Ba2 O3 Pb1 (P2) by r2SCAN+rVV10 -> unit cell volume (12 atoms) 241.6 Å³
F3 Fe1 (Pm-3m) by HSE -> unit-cell volume 57.20 Å³, number of formula units Z 1
Mg14CdZnO16 (P4/mmm) by r2SCANh -> unit cell volume 305.3 Å³, number of formula units Z 1
GaAl5N6 (P-6m2) by PET-OMat-S (machine-learned potential) -> unit cell volume 122.5 Å³, number of atoms in the cell 12
Br2 I2 Rb2 Sn1 (I4/mmm) by PET-OMAD-S (machine-learned potential) -> unit cell volume 597.9 Å³, number of atoms in the cell 14, volume per atom 42.71 Å³
Al1 Ti8 (I4/mmm) by r²SCAN -> unit cell volume 308.0 Å³, number of formula units Z 2, volume per atom 17.11 Å³
VW2MoSi8 (Cmmm) by r²SCAN -> volume of the unit cell (24 atoms) 316.5 Å³
Be2Mg2STe3 (P-4m2) by HSE -> conventional cell volume 200.6 Å³, number of formula units Z 1